With DFT-r2SCAN, we obtain for Y2PtAu3Al4 (P-4m2) a B0 of 117 GPa. Calculations on Cs2Hf6O13 (C2/m) with DFT-r2SCAN yield a B0 of 121 GPa. With DFT-r2SCAN, we obtain for Ag5Bi2O6 (P-31m) a B0 of 101 GPa. With DFT-r2SCAN, we obtain for ZrMn3Rh4 (Im-3m) a B0 of 179 GPa. Calculations on Nb2N (Pnnm) with DFT-r2SCAN yield a B0 of 264 GPa. With DFT-r2SCAN, we obtain for ScZrCu4Ga2 (P-6m2) a B0 of 126 GPa. With r²SCAN+rVV10, we obtain for RuHg7As16 (P1) a B0 of 38 GPa. Calculations on TaZn8 (I4/mmm) with DFT-r2SCAN yield a B0 of 114 GPa. Calculations on MnPd6Sb2 (C2/m) with DFT-r2SCAN yield a B0 of 139 GPa. Calculations on Zr2O (P-31m) with DFT-r2SCAN yield a B0 of 170 GPa. With DFT-r2SCAN, we obtain for MnFeCd (Pnma) a B0 of 96 GPa. With DFT-r2SCAN, we obtain for CoNiCuGe2 (Pmma) a B0 of 156 GPa. Calculations on NaInSeS (R3m) with r²SCAN+rVV10 yield a B0 of 50 GPa. Calculations on ordered Ga0.5Al0.5As (P2_1/m) with PET-OMAD-S (machine-learned potential) yield a B0 of 60 GPa. With DFT-r2SCAN, we obtain for Ru3Al2Si (Cmmm) a B0 of 242 GPa. With PET-OMat-S (machine-learned potential), we obtain for GaB3As3Sb (Cm) a B0 of 91 GPa. Calculations on FeIr5 (C2/m) with DFT-r2SCAN yield a B0 of 330 GPa. With DFT-r2SCAN, we obtain for ScNi6In6 (Immm) a B0 of 124 GPa. With MACE-MPA-0 (machine-learned potential), we obtain for Hf2CrZn (P4/mmm) a B0 of 105 GPa. Calculations on Ta5FeRu6 (Immm) with DFT-r2SCAN yield a B0 of 259 GPa. With DFT-r2SCAN, we obtain for Fe2Al (Pnma) a B0 of 143 GPa. With r²SCAN+rVV10, we obtain for SrSb2O(BO3)2 (P63/m) a B0 of 55 GPa. Calculations on Cs2PtBi2 (Cmcm) (keeping the Cs2PtSb2 lattice) with DFT-PBEsol yield a B0 of 18 GPa. With DFT-r2SCAN, we obtain for TiFe6Ge (P4/mmm) a B0 of 147 GPa.